Crystal & Symmetry & Theory & Conduction band edge spin splitting (HSE06+G0W0 with SOC) [eV] & Offset of the lowest unoccupied d level above the conduction band edge from HSE06-based G₀W₀ including spin-orbit coupling [eV] \\
\hline
Mo1 O2 Sc1 & C2/c & spin-polarised G0W0 from HSE06 (with r2SCAN+U's spin-orbit coupling added) & 0.00 & 1.06 \\